r²SCAN predicts that Sr2CuO2F2 (I4/mmm) has a gap slope with pressure of 2.1 meV/GPa, a theoretical gap slope with log volume of -0.21 eV, a theoretical least direct gap slope with log volume of -0.38 eV, a log moment slope with log volume of 0.23 and a hydrostatic bulk modulus of 100 GPa.

r²SCAN predicts that IrSb3 (Im-3) has a gap slope with pressure of 38.7 meV/GPa, a theoretical gap slope with log volume of -4.20 eV, a theoretical least direct gap slope with log volume of -4.20 eV and a hydrostatic bulk modulus of 108 GPa. In experiments on IrSb3 (Im-3), the bulk modulus is 105 GPa (skutterudite, powder, 298 K, Birch fit below 10 GPa, B0' fixed at 6, high-pressure XRD).